Calculated properties

formula  space group  theory  distance to the convex hull [meV atom⁻¹]  crystal binding energy relative to isolated atoms [eV atom⁻¹]  electronic density of states at the Fermi level N(EF) [per eV per atom]  bare Sommerfeld coefficient [mJ/(mol K²)]  ρ [g/cm³]  energy of formation including the spin-orbit interaction [eV atom⁻¹]
SrAu2Sb2  P21/m  r2SCAN+rVV10  43  3.61  0.26  3.10  9.49  -0.580